First-principles data

Calculations on CF7Y (P2_1) with r²SCAN+rVV10 yield a unit cell volume of 935.3 Å³ and a number of atoms in the cell of 72.
Calculations on InO4PrSr (P2_12_12_1) with hybrid DFT (HSE06) yield a unit cell volume of 432.3 Å³ and a number of formula units Z of 4.
Calculations on O6Sr2TiZr (P4mm) with DFT-PBEsol yield a unit cell volume of 131.0 Å³, a number of formula units Z of 1 and a volume per atom of 13.10 Å³.
With DFT (r2SCAN), we obtain for B2Ni2Ra (Cmcm) a unit cell volume (Z = 4) of 336.4 Å³ and a volume per atom of 16.82 Å³.